Calculated properties

## Na4SiCS6 [C2]
GGA-PBEsol results
cell volume V (24 atoms): 515.9 Å³

## TiPdNi4 [F-43m]
GGA-PBEsol results
unit-cell volume (24 atoms): 283.0 Å³

## Pb4SeBr6 [Cm]
r²SCAN+rVV10 results
volume of the unit cell: 675.6 Å³
number of formula units Z: 2

## CaAg3Ga3 [P21/m]
r²SCAN+D4 results
cell volume: 261.3 Å³
number of atoms in the cell: 14

## C11b CuZr2
GGA-PBE results
unit-cell volume: 116.6 Å³
number of atoms in the cell: 6
volume per atom: 19.44 Å³

## CaCdC2O6 [R-3]
PET-MAD-S 1.6 (machine-learned potential) results
cell volume (hexagonal axes, 30 atoms): 356.2 Å³

## bcc chromium
SevenNet-l3i5 (machine-learned potential) results
cell volume: 23.22 Å³
number of atoms in the cell: 2

## zinc-blende aluminum nitride
LDA results
unit-cell volume: 81.34 Å³
number of formula units Z: 4

## PbClI [P3m1]
rev-vdW-DF2 results
cell volume: 108.8 Å³
number of atoms in the cell: 3
volume per atom: 36.26 Å³

## Hg2ZnCdTe4 [I-42m]
GGA-PBEsol results
volume of the unit cell (16 atoms): 523.4 Å³
volume per atom: 32.72 Å³

## ZrNbRu2Co2 [Imm2]
GGA-PBEsol results
unit cell volume: 170.0 Å³
number of atoms in the cell: 12
volume per atom: 14.17 Å³

## SrLaPd6Au4 [Immm]
r²SCAN results
unit cell volume (24 atoms): 469.6 Å³
volume per atom: 19.57 Å³

## Ba2GeTe4 [I-42m]
r²SCAN+rVV10 results
unit cell volume (14 atoms): 534.9 Å³

## beta-strontium disilicide [I41/amd]
r²SCAN results
cell volume V: 273.2 Å³
number of formula units Z: 4

## ZrGaAl2 [P4/mmm]
GGA-PBEsol results
unit cell volume: 67.00 Å³
number of atoms in the cell: 4

## Ba6As2NTe [P21/c]
r²SCAN+rVV10 results
unit cell volume (20 atoms): 736.4 Å³

## Cu2AlBSe4 [I-42m]
HSE06 results
unit cell volume: 309.6 Å³
number of atoms in the cell: 16

## TaMo3 [Pm-3n]
AM05 results
unit cell volume: 128.6 Å³
number of atoms in the cell: 8

## SbAl2PAs2 [Cm]
PET-MAD-S 1.6 (machine-learned potential) results
cell volume V: 292.0 Å³
number of formula units Z: 2

## Cu3Co(OH)6Cl2 [C2/m]
r²SCAN+U results
cell volume V (36 atoms): 379.1 Å³

## CdZnSnSe4 [I-4]
r²SCAN results
conventional cell volume (14 atoms): 384.8 Å³

## Mg2BiPO6 [Cmcm]
HSE06 results
cell volume (40 atoms): 492.9 Å³

## MgHgZn3Te5 [Imm2]
GGA-PBEsol results
unit-cell volume: 605.4 Å³
number of formula units Z: 2

## TmCo6Si4 [P-6m2]
r²SCAN results
volume of the conventional unit cell (11 atoms): 131.3 Å³

## CaRuGe [P4/nmm]
GGA-PBEsol results
unit cell volume (Z = 2): 121.2 Å³

## Ba2SrO3 [Immm]
r²SCAN results
unit cell volume: 238.7 Å³
number of formula units Z: 2

## NdC4SeI [P-3m1]
r²SCAN results
unit-cell volume (14 atoms): 315.1 Å³
volume per atom: 22.51 Å³

## CuAl2-type Zr2Ni
rVV10 results
cell volume V: 225.2 Å³
number of atoms in the cell: 12

## Ta2NbC3 [P-3m1]
MACE-MPA-0 (machine-learned potential) results
volume of the unit cell (Z = 1): 67.64 Å³

## zinc-blende GaP [F-43m]
GGA-PBE results
unit cell volume: 167.3 Å³
number of atoms in the cell: 8

## Hg4S3Te [Amm2]
HSE06 results
cell volume: 451.7 Å³
number of formula units Z: 2

## WSeO6 [P4/mmm]
GGA-PBE results
cell volume: 108.2 Å³
number of formula units Z: 1
volume per atom: 13.53 Å³